1. TlCuVCl5 in C2/c: r2SCAN+U+rVV10 enthalpy of formation -1.18 eV atom⁻¹